Calculated properties

PBEsol+DMFT predicts that NbSi3C4 in R3m has a largest lasting moment of a d shell in the paramagnet of 0.155 μB, a largest instantaneous moment of a d shell of 1.630 μB and a mass enhancement of the quasiparticles of 1.076.

PBEsol+DMFT predicts that C1 Hf3 N3 Nb1 in P4/mmm, #123 has a largest lasting moment of a d shell in the paramagnet of 0.069 μB, a largest instantaneous moment of a d shell of 1.640 μB and a mass enhancement of the quasiparticles of 1.030.

PBEsol+DMFT predicts that a sheet of MnSnS4 in P2/m (2 layers) has a largest lasting moment of a d shell in the paramagnet of 3.133 μB and a largest instantaneous moment of a d shell of 3.370 μB.

PBEsol+DMFT gives Mn4VFeSi2N2 in I422 a largest lasting moment of a d shell in the paramagnet of 1.043 μB, a largest instantaneous moment of a d shell of 2.193 μB and a mass enhancement of the quasiparticles of 2.217.

PBEsol+DMFT gives Pd9 Ta2 V1 in P4/mmm, #123 a largest lasting moment of a d shell in the paramagnet of 3.130 μB and a largest instantaneous moment of a d shell of 3.306 μB.

PBEsol+DMFT gives As1 Ca1 N1 Ni1 in P4/nmm, #129 a largest lasting moment of a d shell in the paramagnet of 0.026 μB, a largest instantaneous moment of a d shell of 0.797 μB and a mass enhancement of the quasiparticles of 1.055.

PBEsol+DMFT predicts that V substituting for Cr in LaCrFeP2 in I-4m2 (1 in 5) has a largest lasting moment of a d shell in the paramagnet of 1.275 μB and a largest instantaneous moment of a d shell of 2.294 μB.

PBEsol+DMFT gives KCdCrBr6 in P312 (+0.5% biaxial strain in the (0001) plane) a largest lasting moment of a d shell in the paramagnet of 3.164 μB and a largest instantaneous moment of a d shell of 3.332 μB.